| Crystal | Symmetry | Method | Edge ratio ν_high/ν_low of the lowest-lying vibrational band gap predicted by an ML potential (1 for a gapless spectrum) | Zero-point vibrational energy (ZPVE) from a machine-learning interatomic potential [meV/atom] | MLIP vibrational entropy S_vib at 298 K [J/(mol K)] |
|---|---|---|---|---|---|
| Ba1 N2 Ti1 | P4/nmm, tetragonal | a learned potential, harmonic, on a structure that the potential relaxed and DFT didn't | 1.02 | 62.0 | 88.4 |